First-principles data

Task: estimate the DFT-PBEsol result for Mg6SO3Se2 (P1).
Answer: unit cell volume 206.2 Å³, number of atoms in the cell 12 and volume per atom 17.18 Å³

Q: What does DFT-PBEsol give for Y$_{2}$PdMn$_{3}$Sn$_{4}$ (No. 115)?
A: The unit cell volume (10 atoms) is 209.5 Å³.

Task: estimate the DFT-HSE06 result for RbKCd2Cl4Br2 (I4/mmm).
Answer: volume of the conventional unit cell 604.6 Å³ and number of formula units Z 2

Task: estimate the DFT-r2SCAN result for Mn2Co (I4/mmm).
Answer: cell volume V (Z = 2) 75.42 Å³

Q: What does DFT-PBEsol give for MnRu$_{2}$ (No. 63)?
A: The volume of the conventional unit cell (12 atoms) is 148.7 Å³ and the volume per atom is 12.39 Å³.

Q: What does r2SCAN+rVV10 give for TaVO$_{5}$ (No. 62)?
A: The volume of the conventional unit cell (Z = 4) is 457.5 Å³.

Task: estimate the r2SCAN+D4 result for Ba$_{2}$YbTaO$_{6}$ (No. 225).
Answer: unit-cell volume 589.2 Å³, number of formula units Z 4 and volume per atom 14.73 Å³

Task: estimate the rVV10 result for Sn$_{3}$WSe$_{8}$ (No. 164).
Answer: conventional cell volume 314.8 Å³, number of formula units Z 1 and volume per atom 26.24 Å³

Task: estimate the DFT-r2SCAN result for CaMg$_{4}$Pb$_{2}$Ge (No. 166).
Answer: unit cell volume (hexagonal axes, 24 atoms) 643.9 Å³

Q: What does r2SCAN+D4 give for YAc$_{3}$Te$_{6}$ (No. 167)?
A: The unit-cell volume (hexagonal axes) is 2137 Å³ and the number of formula units Z is 6.

Q: What does DFT-PBEsol give for Ca$_{2}$SrP$_{2}$O$_{8}$ (No. 166)?
A: The conventional cell volume (hexagonal axes) is 456.2 Å³, the number of atoms in the cell is 39 and the volume per atom is 11.70 Å³.

Task: estimate the DFT-PBEsol result for NaH2Sb3O9 (P-1).
Answer: volume of the unit cell 393.1 Å³ and number of formula units Z 2

Task: estimate the MACE-MPA-0 (machine-learned potential) result for Pt3Cd (Pm-3m).
Answer: conventional cell volume 65.89 Å³ and number of atoms in the cell 4

Task: estimate the PET-OMat-S (machine-learned potential) result for TiTaSi4 (Amm2).
Answer: unit cell volume 176.3 Å³ and number of atoms in the cell 12

Q: What does DFT-r2SCAN give for Y$_{2}$Sc$_{3}$Pd$_{4}$Si$_{6}$ (No. 71)?
A: The conventional cell volume is 528.0 Å³ and the number of formula units Z is 2.

Task: estimate the MS0 result for Y$_{2}$InC (No. 194).
Answer: volume of the conventional unit cell (8 atoms) 183.4 Å³

Q: What does DFT-PBEsol give for WC-type TaC?
A: The cell volume V is 22.67 Å³ and the number of formula units Z is 1.

Task: estimate the DFT-r2SCAN result for Ba$_{3}$ReN$_{4}$F (No. 140).
Answer: volume of the unit cell 657.0 Å³ and number of atoms in the cell 36

Q: What does DFT-PBEsol give for Cd$_{2}$SeTe (No. 115)?
A: The conventional cell volume is 124.2 Å³, the number of atoms in the cell is 4 and the volume per atom is 31.06 Å³.

Task: estimate the DFT-r2SCAN result for Ca$_{3}$La$_{2}$Ag$_{3}$TiF$_{18}$ (No. 1).
Answer: volume of the conventional unit cell 352.4 Å³, number of atoms in the cell 27 and volume per atom 13.05 Å³

Q: What does GFN1-xTB (tight binding) give for Si$_{3}$GeSn$_{2}$ (No. 44)?
A: The unit cell volume is 305.6 Å³ and the number of formula units Z is 2.

Q: What does DFT-HSE06 give for Cs$_{2}$GeTeSe$_{2}$ (No. 12)?
A: The unit cell volume is 1018 Å³ and the number of formula units Z is 4.

Q: What does DFT-PBE give for EuO(OH) (No. 166)?
A: The cell volume (hexagonal axes) is 335.0 Å³ and the number of formula units Z is 6.

Q: What does r2SCAN+rVV10 give for KIBrCl (No. 12)?
A: The unit-cell volume (16 atoms) is 564.2 Å³.

Task: estimate the DFT-PBEsol result for Zr$_{2}$Ti$_{2}$Si$_{3}$GeTe$_{4}$ (No. 5).
Answer: unit cell volume 950.7 Å³, number of formula units Z 4 and volume per atom 19.81 Å³

Task: estimate the PET-OMAD-S (machine-learned potential) result for Hg6Sn2Se7Te (Pm).
Answer: conventional cell volume 386.9 Å³, number of formula units Z 1 and volume per atom 24.18 Å³

Task: estimate the r2SCAN+SOC result for Ba2Sr3Pd (Immm).
Answer: cell volume V 612.8 Å³ and number of formula units Z 2

Task: estimate the DFT-HSE06 result for V5Pd (Cmmm).
Answer: unit cell volume (12 atoms) 159.0 Å³ and volume per atom 13.25 Å³

Q: What does DFT-HSE06 give for TaNbTe2 (P-62m)?
A: The unit cell volume is 252.3 Å³ and the number of atoms in the cell is 12.

Task: estimate the DFT-HSE06 result for Li3GaN2 (Ia-3).
Answer: cell volume V (96 atoms) 868.8 Å³

Q: What does PET-MAD-S 1.6 (machine-learned potential) give for LuMoO$_{4}$Cl (No. 2)?
A: The unit-cell volume (Z = 2) is 233.8 Å³.

Q: What does HSEsol give for PtS (P42/mmc)?
A: The volume of the conventional unit cell (Z = 2) is 72.76 Å³ and the volume per atom is 18.19 Å³.